According to r2SCAN, monoclinic Sr₂Ca₃Ga₄ [P2₁/c] has an average Bader volume of Sr of 23.6 Å^3, an average Bader volume of Ca of 16.9 Å^3 and an average Bader volume of Ga of 43.5 Å^3.